Calculations on cubic ScInF6 (space group Fm-3m) with BLYP (remark: doubtful: it includes the strain energy of another functional's geometry) yield a formation enthalpy of -3.4 eV/atom.

Calculations on AcTc$_{2}$O$_{8}$Br (space group C2/m, No. 12) with r2SCAN yield a formation enthalpy of -2.0 eV/atom.

With r2SCAN, we obtain for ZrVCo (space group Imma, No. 74) a formation enthalpy of -0.2 eV/atom.

With r2SCAN, we obtain for ordered SnS$_{0.2}$Te$_{0.8}$ (space group R-3m, No. 166) a formation enthalpy of -0.3 eV/atom.

Calculations on CuYGe (space group P6$_{3}$mc, No. 186) with PET-OMAD-S (machine-learned potential) yield a formation enthalpy of -0.8 eV/atom.

Calculations on ZnVSiO$_{5}$ (space group P-1, No. 2) with r2SCAN+U yield a formation enthalpy of -2.5 eV/atom.

With r2SCAN, we obtain for BaSr$_{5}$In$_{6}$ (space group Cmmm, No. 65) a formation enthalpy of -0.5 eV/atom.

Calculations on ordered Sc$_{0.25}$Ga$_{0.75}$N (space group P3m1, No. 156) with r2SCAN yield a formation enthalpy of -0.9 eV/atom.

With PBEsol, we obtain for NbPt$_{7}$ (space group Fm-3m, No. 225) a formation enthalpy of -0.3 eV/atom.

With r2SCAN+D3(BJ), we obtain for Ta$_{2}$RuCu (space group Cmmm, No. 65) a formation enthalpy of -0.1 eV/atom.

With LAK, we obtain for Sc$_{5}$N$_{4}$ (space group R-3m, No. 166) (remark: doubtful: it includes the strain energy of another functional's geometry) a formation enthalpy of -1.9 eV/atom.

Calculations on Pb$_{2}$TiO$_{3}$ (space group P4mm, No. 99) with r2SCAN+U+rVV10 yield a formation enthalpy of -2.0 eV/atom.

Calculations on rhombohedral perovskite LaAlO$_{3}$ with LAK yield a formation enthalpy of -3.6 eV/atom. In the lab, LaAlO3 (R-3c) shows a formation enthalpy of -3588 kJ/mol for La2Al2O6 (298 K).

With r2SCAN+U, we obtain for MnO(PO4) (space group C2/c) a formation enthalpy of -1.8 eV/atom.

With rev-vdW-DF2, we obtain for Ir$_{2}$CoAl$_{4}$ (space group R-3m, No. 166) a formation enthalpy of -0.8 eV/atom.

With r2SCAN+rVV10, we obtain for LaCuSb$_{2}$ (space group P4/nmm, No. 129) a formation enthalpy of -0.8 eV/atom.